Formula	Space group	Method	Remark	Result
TaCuAl2	I4/mmm	EAM (force field)	doubtful: it relaxed to a cell whose proportions differ from the given one's by over 8%	unit cell volume 123.5 Å³; number of atoms in the cell 8
TaRhCoZn	I-4m2	MACE-MPA-0 (machine-learned potential)	-	conventional cell volume 112.0 Å³; number of formula units Z 2; volume per atom 14.00 Å³
Al4SbAs3	Pmm2	DFT-PBEsol	-	cell volume 195.3 Å³; number of atoms in the cell 8
WNbCN	P4/mmm	DFT-PBEsol	-	unit-cell volume (Z = 1) 41.76 Å³
MnPtSn	P4_2/mmc	MACE-MPA-0 (machine-learned potential)	-	unit cell volume 123.3 Å³; number of atoms in the cell 6; volume per atom 20.55 Å³
Ta4Nb4Pd	I4/mmm	DFT (r2SCAN)	-	unit cell volume (Z = 2) 317.0 Å³; volume per atom 17.61 Å³
VMo3N4	P-3m1	DFT (LDA)	-	volume of the conventional unit cell (Z = 1) 74.88 Å³
Rh4Co	R-3m	MACE-MPA-0 (machine-learned potential)	-	cell volume (hexagonal axes) 206.2 Å³; number of formula units Z 3
BaPdCuAl5	Imm2	DFT (r2SCAN)	-	unit cell volume (16 atoms) 308.5 Å³
RhCuAl	F-43m	DFT-PBEsol	-	volume of the unit cell (Z = 4) 177.5 Å³; volume per atom 14.79 Å³
SnSi3O8	Immm	SevenNet-l3i5 (machine-learned potential)	-	unit cell volume 436.8 Å³; number of formula units Z 4
Ta2W2TiC5	I4/mmm	DFT-PBEsol	-	unit-cell volume 209.2 Å³; number of formula units Z 2
Mg3Pd6Ag2Au	C2/m	DFT (r2SCAN)	-	volume of the unit cell 379.7 Å³; number of formula units Z 2
CdHgS2	Cmmm	TM	-	unit-cell volume 428.9 Å³; number of formula units Z 4
MgBe4SiP2	R-3m	DFT (r2SCAN)	-	cell volume (hexagonal axes) 325.4 Å³; number of formula units Z 3
Zn7N4I2	F-43m	DFT-PBE	-	unit cell volume 952.1 Å³; number of formula units Z 4; volume per atom 18.31 Å³